Computed values

crystal, space group, functional, remark, result
C1b MnNiSb, -, rVV10, -, unit cell volume (Z = 4) 210.6 Å³
CoFe₂Ni, P4/mmm, EAM (force field), doubtful: it relaxed to a cell whose proportions differ from the given one's by over 8%, cell volume (Z = 3) 137.5 Å³; volume per atom 11.46 Å³